DFT results

Zn2Mg6La (P4/mmm, no. 123) by DFT-r2SCAN -> bulk modulus B_0 46 GPa
AgTl2LiS4 (I-4, no. 82) by r²SCAN+rVV10 -> calculated direct gap E_g^dir 0.65 eV, calculated E_gap with SO coupling 0.64 eV
TaRh2Zn (Pmmm) by r²SCAN+SOC -> ΔH_f -0.59 eV per atom
kesterite copper zinc tin sulphide, hole-type charge carriers by HSE06 + SOC -> S at carrier concentration 1e+18 cm⁻³ and T = 600 K 682 μV K⁻¹, S at carrier concentration 1e+19 cm⁻³ and T = 600 K 485 μV K⁻¹, S at carrier concentration 1e+20 cm⁻³ and T = 600 K 291 μV K⁻¹, S at carrier concentration 1e+21 cm⁻³ and T = 600 K 120 μV K⁻¹
Nb13Au3 (Amm2) by DFT-r2SCAN -> average Bader volume of Nb 16.9 Å³, average Bader volume of Au 22.2 Å³
NiCuF4 (Pc, no. 7) by r²SCAN+U -> Cu-site V_zz 24.3 ×10²¹ V/m², EFG asymmetry parameter η at the Cu site 0.74, magnitude of the Cu quadrupole coupling constant 129 MHz, highest nuclear quadrupole resonance frequency of copper 70.3 MHz, Ni-site V_zz -0.23 ×10²¹ V/m², EFG asymmetry parameter η at the Ni site 0.72
alpha′H-calcium orthosilicate (Pnma, no. 62) by DFT-r2SCAN -> band center of the strongest IR absorption 921 1/cm, IR intensity of the most intense mode 834 km/mol, total infrared intensity 4692 km/mol, ω_LO,max 1017 1/cm
Ba2Pd3 (Cmce) by DFT-r2SCAN -> Ba-site V_zz -5.83 ×10²¹ V/m², EFG asymmetry parameter η at the Ba site 0.84, magnitude of the Ba quadrupole coupling constant 33.3 MHz, highest nuclear quadrupole resonance frequency of barium 18.5 MHz
LaNi2In2B (P4/mmm) by DFT-r2SCAN -> lowest Γ-point phonon frequency excluding acoustic modes (imaginary reported as negative) -49.52 1/cm
Mn2Fe2Co3 (I4/mmm), (101) surface, 8.2 Å film by DFT-PBEsol (remark: doubtful) -> E_surf 2.95 J/m²
MgInCrO4 (P4122) by r²SCAN+U -> effective mass of electrons 0.40 m_e
orthorhombic yttrium ultraphosphate by DFT-r2SCAN -> effective mass of electrons 0.57 m_e
C13H10CdFNO5 (P-1, no. 2) by r²SCAN+rVV10 -> energy separation ΔE to the next valence band 0.08 eV
Ga2Ag2SeS3 (C2, no. 5), temp. 300 K by DFT-r2SCAN -> κ_ph 0.79 W/m-K, lattice thermal conductivity κ_l in the absence of isotopic disorder 0.79 W/m-K, phonon thermal conductivity κ_ph in grains of size 100 nm 0.65 W/m-K, lattice contribution to the thermal diffusivity 0.46 mm²/s, C_V 1.71 MJ/(m³ K), anharmonic linewidth/frequency (heat-capacity-weighted, %) 4.0
MnRbIBr2 (P21/m, no. 11) by DFT-HSE06 -> calculated direct gap E_g^dir 4.60 eV, calculated E_gap with SO coupling 4.44 eV
Y4PSeS2 (P2/m, no. 10) by DFT-r2SCAN -> interband contribution to ε_2 at 3 eV 2.6, interband contribution to ε_2 at 5 eV 5.7